First-principles data

- Bi₂SOTe [#119]: SevenNet-l3i5 (machine-learned potential) mean atomic volume 23.8 Å3/atom
- MgCrB4 [P6/mmm]: r2SCAN mean atomic volume 8.7 Å3/atom
- V5Ge3 [I4/mcm]: r2SCAN calculated VBM–CBM gap 0.00 eV; vs expt.: band gap 0 eV (metallic, no gap)
- Ac₂NSBr [#12]: r²SCAN+rVV10 mean atomic volume 28.2 Å3/atom
- HfTa₃Zn₈ [#156]: MACE-MPA-0 (machine-learned potential) bulk modulus 150 GPa
- TiNb₂Ga₄ [#139]: r2SCAN (remark: metallic, and in good metals electrons carry most of the heat) bulk-to-shear modulus ratio 1.73, v_l 5.80 km s⁻¹, S-wave velocity V_S 3.31 km s⁻¹, Debye velocity 3.68 km s⁻¹, Debye characteristic temperature 429 K, κ_L,min 1.1 W m⁻¹ K⁻¹
- Hf₂B₃ [#63]: r²SCAN+rVV10 elastic shear modulus 217 GPa, Young modulus 497 GPa
- CuAuSeS₃ [#11]: r2SCAN ∂E_g/∂p -54.7 meV/GPa, calculated V(dE_g/dV) 1.93 eV, calculated logarithmic volume derivative of the minimum direct bandgap 0.43 eV, K 35.2 GPa
- Sc₂ZrCu [#123]: r2SCAN stiffness coefficient c11 140 GPa, stiffness coefficient c12 44.3 GPa, stiffness coefficient c13 59.5 GPa, stiffness coefficient c33 114 GPa, stiffness coefficient c44 50.1 GPa, stiffness coefficient c66 29.9 GPa
- GeSi5C6 [Pmm2]: r2SCAN lowest q = 0 optical phonon frequency ν_opt (minus sign if imaginary) 178.1 cm⁻¹, Tr(κ_L)/3 at 300 K 195.0 W m⁻¹ K⁻¹, κ_l,avg (300 K, no isotope scattering) 238.3 W m⁻¹ K⁻¹
- Hf2MoB2 [P4/mbm]: r2SCAN unscreened Drude ħω_p 4.87 eV, minimum principal-axis bare plasma energy ħω_p,min 4.09 eV, lowest plasmon energy 21.72 eV, localized surface plasmon resonance quality factor −ε_1/ε_2 at 633 nm 0.06, solar absorptance α_s (opaque) 44 %, T_vis of a 10 nm film 36 %
- CsHPO3F [P-1]: r²SCAN shifted to the HSE06 gap principal refractive index at 589 nm (49° from a) 1.48, 589 nm refractive index along an indicatrix axis inclined at 7° to b 1.51, principal index of refraction at λ = 589 nm with vibration direction 36° from c 1.56
- MgCo₃Ga₂ [#123]: r2SCAN cobalt 3d density of states at the Fermi energy per eV per cobalt atom 0.57, gallium 4s density of states at the Fermi energy per eV per gallium atom 0.008, gallium 4p density of states at the Fermi energy per eV per gallium atom 0.10
- AlVO₄ [#2], O monovacancy (v_O), Wyckoff 2i, x = 0.16, y = 0.37, z = 0.67, growth conditions giving the defect its lowest formation energy: r²SCAN with HSE06 band edges (remark: further charges may be stable) formation energy with the Fermi level at midgap 2.77 eV
- La3P2Se [C2/m]: SevenNet-0 (machine-learned potential) maximum zone-centre phonon frequency ω_max of the modelled cell 261.4 cm⁻¹
- AgZn2InS4 [I-42m, #121], Tm incorporated on the Ag sublattice: HSE06 (remark: further charges may be stable; 4f levels left out) charge-state transition level (2+/0) referenced to the VBM 2.05 eV, charge-state transition level (2+/0) under the CBM 0.12 eV
- AgSn [#11]: PET-OMat-S (machine-learned potential) ΔH_f 0.02 eV per atom
- BaSrCuO3 [C2/m]: r2SCAN mean atomic volume 15.7 Å3/atom
- Li₄GeO₄ [#63]: r2SCAN bulk modulus 91 GPa
- La₃AlC₃(101) [#51]: r²SCAN+D4 (remark: perhaps lowered by a distortion) γ_surf 0.96 J/m^2
- K₃PmHo₂S₆ [#12]: r²SCAN+rVV10 conduction-band effective mass 0.55 m₀
- LiClO2 [P42/ncm]: r²SCAN+rVV10 NN Cl–O separation 1.58 Å, NN Li–O separation 1.95 Å
- TaGeAs [#153]: r2SCAN mean atomic volume 16.4 Å3/atom
- LaRhPdSn₂ [#129]: r2SCAN NN Pd–Sn separation 2.63 Å, NN Rh–Sn separation 2.63 Å, NN La–Sn separation 3.44 Å